Computed values

InCuPbS3 (indium copper lead sulfide) (Cmcm, no. 63) by TPSS -> theoretical band gap 0.67 eV
Ba2ScTaO6 (barium scandium tantalum oxide) (P4/mmm, no. 123) by MACE-MPA-0 (machine-learned potential) -> frequency of the lowest Γ-point optical mode (negative values denote imaginary frequencies) -49.50 cm⁻¹
BaPb intermetallic (Cmcm, no. 63) by r²SCAN + spin-orbit coupling (remark: The undoped crystal's own electrons and holes change the coefficient by 10 μV/K or more up to 10²¹ per cm³ at 300 K, up to 10²¹ at 600 K and up to 10²¹ at 900 K, and the second set's often at heavier doping and lower temperature too. Those values, of which some even have their sign reversed, hang on the overlap, and on giving electrons and holes the same relaxation time. r2SCAN can close a real gap. HSE06 gives these bands no gap) -> intrinsic carrier conc. (T = 300 K) 4.6e+20 cm^-3, intrinsic carrier conc. (T = 600 K) 5.2e+20 cm^-3, intrinsic carrier conc. (T = 900 K) 6.2e+20 cm^-3
La3GaBr3 (lanthanum gallium bromide) (Pm-3m, no. 221) by r²SCAN+rVV10 -> La 5d PDOS at EF (states/eV/La atom) 0.35, La 4f PDOS at EF (states/eV/La atom) 0.098, Ga 4s PDOS at EF (states/eV/Ga atom) 0.003, Ga 4p PDOS at EF (states/eV/Ga atom) 0.18, Br 4p PDOS at EF (states/eV/Br atom) 0.006